Simulation summary

TiAl$_{3}$(001) [I4/mmm] deposited on Cr$_{5}$B$_{3}$(101) [I4/mcm], lattice match 2 by r²SCAN+rVV10 => ideal work of separation 4.99 J m-2, shortest interfacial contact distance 2.21 Å, ΔΦ (TiAl$_{3}$ relative to Cr$_{5}$B$_{3}$) -0.588 eV
In3AlSb4 in P-43m, In vacancy by r²SCAN+rVV10 with HSE06 band edges (remark: further charges may be stable) => triple acceptor level (2-/3-) above E$_{v}$ 0.39 eV, triple acceptor level (2-/3-) below E$_{c}$ 0.45 eV
Li$_{3}$NiCoMnO$_{6}$ in C2, #5 by rev-vdW-DF2 (remark: without LO-TO splitting) => top zone-centre optical mode 575 cm-1
Ba$_{3}$Zr$_{2}$O$_{7}$ in I4/mmm, #139, electron transport by r²SCAN+SOC => 900 K Seebeck coefficient when doped to 1e+18 carriers per cubic centimeter -616 uV/K, 900 K Seebeck coefficient when doped to 1e+19 carriers per cubic centimeter -418 uV/K, 900 K Seebeck coefficient when doped to 1e+20 carriers per cubic centimeter -228 uV/K, 900 K Seebeck coefficient when doped to 1e+21 carriers per cubic centimeter -97 uV/K
YPt$_{3}$(110) [Pm$\bar{3}$m]/InGaP$_{2}$(100) [P$\bar{4}$m2] [zincblende (110)] contact by r²SCAN+rVV10 with HSE06 band edges (remark: this method failed a lab check: a barrier's change between two metals on one substrate) => n-SBH 0.67 eV, p-SBH 1.11 eV
Zr$_{2}$CuZn$_{6}$ in P6/mmm, #191 by HSE06 (remark: doubtful: it includes the strain energy of another functional's geometry) => E$_{f}$ -0.2 eV/atom
RbSm$_{2}$Ag$_{3}$Se$_{5}$ in Cmcm, #63 by HSE06 (remark: 4f levels left out) => calculated E$_{g}$ 2.0 eV
molysite (FeCl$_{3}$), T = 300 K by r²SCAN+U+rVV10 => frequency ω at which the normalized cumulative κ$_{L}$ of 100 nm grains reaches 50% 56 cm-1, frequency ω at which the normalized cumulative κ$_{L}$ of 100 nm grains reaches 90% 144 cm-1